In the lab, InCl (cubic, P213) shows a formation enthalpy of -186.2 kJ/mol (298 K). Within r2SCAN+rVV10, InCl in Fm-3m is found to have an energy of formation of -0.9 eV per atom. CuAu-ordered Ga2PAs in P-4m2 (-3% biaxial strain in the (001) plane) was studied in PBEsol, where its shear modulus (Hill average) equals 48.14 GPa, its Young's modulus (Hill average) equals 122.7 GPa, its elastic constant C11 equals 171.6 GPa, its elastic constant C12 equals 35.98 GPa and its elastic constant C13 equals 63.34 GPa.